IrAu<sub>7</sub> (space group Fm-3m)
functional: SevenNet-l3i5 (machine-learned potential)
conventional cell volume (32 atoms): 564.4 Å³

HfSnSSe<sub>3</sub> (space group P3m1)
functional: PET-OMat-S+D3(BJ) (machine-learned potential)
conventional cell volume: 145.0 Å³
number of atoms in the cell: 6

BaSr2As (space group R-3m)
functional: r²SCAN+rVV10
conventional cell volume (hexagonal axes, Z = 3): 597.7 Å³

RbLuRuH<sub>6</sub> (space group F-43m)
functional: r²SCAN+D3(BJ)-ATM
conventional cell volume: 397.2 Å³
number of formula units Z: 4

ordered Cd<sub>0.25</sub>Zn<sub>0.75</sub>Se<sub>0.25</sub>Te<sub>0.75</sub> (space group Amm2)
functional: PBEsol+D3(BJ)
conventional cell volume (16 atoms): 431.1 Å³

Hf<sub>2</sub>Zr<sub>2</sub>Zn<sub>2</sub>In<sub>5</sub> (space group Pm)
functional: HSE06
conventional cell volume (Z = 1): 228.0 Å³

Cr6RuSi (space group Pm-3)
functional: r2SCAN
conventional cell volume: 100.4 Å³
number of atoms in the cell: 8

Cu3Au-type Pd<sub>3</sub>Sn
functional: r2SCAN
conventional cell volume: 64.08 Å³
number of formula units Z: 1